DFT results

Q: What does r2SCAN meta-GGA give for HfZn2Sn (space group No. 123)?
A: The resistivity times mean free path along worst axis is 13.6 ×10⁻¹⁶ Ω m².

Q: What does r2SCAN meta-GGA give for Rh3ZnGa2 (space group No. 164)?
A: The resistivity times mean free path along worst axis is 22.5 ×10⁻¹⁶ Ω m².

Q: What does r2SCAN meta-GGA give for YCu3Au2 (space group No. 191)?
A: The resistivity times mean free path along worst axis is 14.8 ×10⁻¹⁶ Ω m².

Q: What does r2SCAN meta-GGA give for Sc2IrPdGa4 (space group No. 38)?
A: The resistivity times mean free path along worst axis is 18.5 ×10⁻¹⁶ Ω m².

Task: estimate the r2SCAN meta-GGA result for NbFe6Al5 (space group Immm).
Answer: resistivity times mean free path along worst axis 73.8 ×10⁻¹⁶ Ω m²

Task: estimate the r2SCAN meta-GGA result for VRu3Ir (space group No. 11).
Answer: resistivity times mean free path along worst axis 14.8 ×10⁻¹⁶ Ω m² and spin polarisation of current 12 %

Task: estimate the r2SCAN meta-GGA result for La10Ga3Te3 (space group No. 189).
Answer: resistivity times mean free path along worst axis 53.0 ×10⁻¹⁶ Ω m² and spin polarisation of current 39 %

Task: estimate the r2SCAN meta-GGA result for Nb7S8 (space group No. 156).
Answer: resistivity times mean free path along worst axis 45.0 ×10⁻¹⁶ Ω m²

Task: estimate the r2SCAN meta-GGA result for BaCu2Sn (space group No. 166).
Answer: resistivity times mean free path along worst axis 43.6 ×10⁻¹⁶ Ω m²

Task: estimate the r2SCAN meta-GGA result for Hf2Ti (space group No. 62).
Answer: resistivity times mean free path along worst axis 26.2 ×10⁻¹⁶ Ω m²

Q: What does r2SCAN meta-GGA give for FeIr3 (space group C2/m)?
A: The resistivity times mean free path along worst axis is 18.9 ×10⁻¹⁶ Ω m².

Q: What does r2SCAN meta-GGA give for La3Cu4Zn4 (space group No. 71)?
A: The resistivity times mean free path along worst axis is 20.8 ×10⁻¹⁶ Ω m².